DFT results

Task: estimate the SevenNet-0 (machine-learned potential) result for cubic Laves phase HfMo₂.
Answer: unit cell volume 436.5 Å³, number of atoms in the cell 24 and volume per atom 18.19 Å³

Q: What does DFT (LDA) give for Pb3Se2Te [P-3m1]?
A: The cell volume V is 174.1 Å³, the number of atoms in the cell is 6 and the volume per atom is 29.02 Å³.

Q: What does DFT (PBE) give for Sc₂GaN₃ [#164]?
A: The volume of the unit cell is 65.35 Å³ and the number of formula units Z is 1.

Task: estimate the DFT (r2SCAN) result for NbMo₂Ni [#166].
Answer: volume of the conventional unit cell (hexagonal axes, 12 atoms) 182.4 Å³

Q: What does DFT (PBEsol) give for ScGaAs₂ [#156]?
A: The unit-cell volume (Z = 2) is 201.7 Å³.

Task: estimate the SCAN+rVV10 result for SrMg2Si2 [I4/mmm].
Answer: cell volume 222.5 Å³ and number of atoms in the cell 10

Task: estimate the MACE-MPA-0 (machine-learned potential) result for Ca₆S₅Se [#12].
Answer: unit cell volume (24 atoms) 574.8 Å³ and volume per atom 23.95 Å³

Q: What does r²SCAN+rVV10 give for C₂₄H₂₈N₄O₁₄ [#1]?
A: The conventional cell volume (70 atoms) is 599.2 Å³.

Q: What does DFT (r2SCAN) give for hcp Al [P63/mmc]?
A: The conventional cell volume is 31.92 Å³ and the number of atoms in the cell is 2.

Task: estimate the EAM (force field) result for CsCl-type cobalt aluminide.
Answer: unit cell volume 21.88 Å³, number of atoms in the cell 2 and volume per atom 10.94 Å³

Task: estimate the SevenNet-l3i5 (machine-learned potential) result for Co₆IrPt [#123].
Answer: cell volume V (8 atoms) 93.86 Å³

Task: estimate the r²SCAN+rVV10 result for Cs₂Nb₃Tc₃Se₆ [#174].
Answer: unit cell volume 359.0 Å³ and number of atoms in the cell 14

Task: estimate the r²SCAN+D3(BJ) result for C₁₀H₆Br₂N₂O₄ [#2].
Answer: cell volume (24 atoms) 291.7 Å³ and volume per atom 12.15 Å³

Q: What does TM give for Sr₄MoWO₈ [#65]?
A: The volume of the unit cell (28 atoms) is 400.6 Å³.

Q: What does DFT (r2SCAN) give for calcium stannate [#62]?
A: The volume of the conventional unit cell is 247.4 Å³, the number of formula units Z is 4 and the volume per atom is 12.37 Å³.

Q: What does DFT (r2SCAN) give for Zn₂SeS [#160]?
A: The volume of the conventional unit cell (hexagonal axes) is 253.6 Å³, the number of formula units Z is 3 and the volume per atom is 21.13 Å³.

Task: estimate the DFT (r2SCAN) result for Ti3Nb3Si4 [Amm2].
Answer: unit cell volume (Z = 2) 309.8 Å³

Task: estimate the hybrid DFT (HSE06) result for ZrNi₂Cd₃ [#191].
Answer: cell volume 107.0 Å³ and number of formula units Z 1

Q: What does TM give for CaS2 [Cmcm]?
A: The volume of the conventional unit cell is 288.0 Å³ and the number of atoms in the cell is 12.

Task: estimate the HSE06+D3(BJ) result for Al₂Te₅ [#36].
Answer: unit cell volume 837.5 Å³, number of atoms in the cell 28 and volume per atom 29.91 Å³

Task: estimate the hybrid DFT (HSE06) result for Sc₃TlO [#221].
Answer: unit cell volume 87.33 Å³, number of atoms in the cell 5 and volume per atom 17.47 Å³

Task: estimate the DFT (PBEsol) result for Sr₆ZnAl [#69].
Answer: unit-cell volume (Z = 4) 1282 Å³ and volume per atom 40.05 Å³

Q: What does r²SCAN+rVV10 give for C₇H₁₁N₃O₃ [#2]?
A: The unit cell volume (Z = 2) is 410.9 Å³.

Task: estimate the rev-vdW-DF2 result for thallium indium diselenide [#36].
Answer: unit cell volume 505.9 Å³, number of atoms in the cell 16 and volume per atom 31.62 Å³

Task: estimate the DFT (r2SCAN) result for YIr₂PdB [#123].
Answer: unit cell volume 75.35 Å³, number of atoms in the cell 5 and volume per atom 15.07 Å³

Q: What does DFT (r2SCAN) give for KBaAlF₆ [#216]?
A: The cell volume V is 519.8 Å³, the number of formula units Z is 4 and the volume per atom is 14.44 Å³.

Task: estimate the B1WC result for B₄SbAs₃ [#215].
Answer: volume of the conventional unit cell (Z = 1) 115.8 Å³

Q: What does DFT (LDA) give for HfAg3 [Pm-3m]?
A: The cell volume is 69.83 Å³ and the number of atoms in the cell is 4.

Q: What does DFT (r2SCAN) give for TmPd₆CuSb [#216]?
A: The unit cell volume (Z = 4) is 619.9 Å³.

Task: estimate the r²SCAN+rVV10 result for diselenium dichloride [#14].
Answer: volume of the unit cell 459.8 Å³ and number of formula units Z 4

Task: estimate the DFT (PBEsol) result for Sr₂TiNbO₆ [#123].
Answer: unit-cell volume (Z = 1) 124.2 Å³

Task: estimate the DFT (r2SCAN) result for calcium monosilicide [#63].
Answer: unit cell volume (16 atoms) 380.5 Å³